| crystal | space group | method | remark | result |
|---|---|---|---|---|
| monoclinic MoVAs₄ | Cm | PET-OMat-S (machine-learned potential) | - | conventional cell volume (Z = 2) 200.5 Å³ |
| Y2TaO5 | Immm | r2SCAN meta-GGA | - | unit cell volume 216.3 Å³; number of formula units Z 2 |
| tetragonal Zn₂SnO₄ (dizinc stannate) | I-42m | r2SCAN meta-GGA | - | conventional cell volume 199.3 Å³; number of atoms in the cell 14; volume per atom 14.24 Å³ |
| YSc2Mg2 | Cmcm | GGA-PBEsol | - | volume of the unit cell 488.0 Å³; number of atoms in the cell 20 |
| orthorhombic AlLiK₂Sb₂ | Ibam | GGA-PBE | - | unit-cell volume (Z = 4) 734.6 Å³ |
| orthorhombic ordered InSe₀.₅S₀.₅ | Pmn2₁ | GGA-PBE | - | cell volume 221.1 Å³; number of atoms in the cell 8 |
| pyrochlore indium pyrosilicate | - | PET-OMat-S (machine-learned potential) | - | unit cell volume 869.5 Å³; number of atoms in the cell 88; volume per atom 9.881 Å³ |
| MoCoPd6 | P63/mmc | r2SCAN meta-GGA | - | unit cell volume 233.4 Å³; number of atoms in the cell 16; volume per atom 14.59 Å³ |
| trigonal Pt₂SnS₃Se₃ | P3m1 | r2SCAN+D3(BJ) | - | unit cell volume 191.4 Å³; number of atoms in the cell 9 |
| orthorhombic Ga₃PAs₂ | Imm2 | GGA-PBEsol | - | unit cell volume 260.8 Å³; number of atoms in the cell 12 |
| rhombohedral TmCsO₂ | R-3m | r2SCAN meta-GGA | - | unit-cell volume (hexagonal axes) 213.5 Å³; number of atoms in the cell 12 |
| orthorhombic HfWO₄ | Cmmm | PET-OMat-S (machine-learned potential) | doubtful: it relaxed to a cell whose proportions differ from the given one's by over 8% | conventional cell volume (12 atoms) 150.8 Å³ |